Computed values

r2SCAN predicts that Co₁₉P₁₂Zr₅ (P6̄2m) has a formation energy relative to the convex hull of 0.0 meV/atom, a cohesive energy of the solid of 5.26 eV atom⁻¹, a total DOS at the Fermi energy of 0.42 per eV per atom, an unrenormalised electronic heat capacity coefficient of 35.3 mJ/(mol K²) and a mass density of 7.55 g/cm³.